{"formula": "Sr2YFe3O8", "sg": "P4/mmm", "case": "evaluated at temperature T = 300 K", "xc": "r2SCAN+U", "cutoff frequency for 50% of the phonon heat transport in 100 nm grains [cm⁻¹]": 108, "cutoff frequency for 90% of the phonon heat transport in 100 nm grains [cm⁻¹]": 377}